r²SCAN+rVV10 predicts that HfGeBr6 (C2/m, monoclinic) has a mean atomic volume of 30 Å3/atom.
r2SCAN predicts that NaPbTi2O6 (C2/c, monoclinic) has a mean atomic volume of 15 Å3/atom.